First-principles data

Crystal & Symmetry & Method & Remark & Energy of mixing ΔE$_{mix}$ (reference states: Cs$_{2}$NaLaCl$_{6}$ and Cs$_{2}$NaLaBr$_{6}$, both in space group I4/mmm) [meV per atom] \\
\hline
Cs$_{2}$NaLaBr$_{5}$Cl & I4mm & PBEsol & doubtful: the cell and its end members may not have kept one structure & 0.661 \\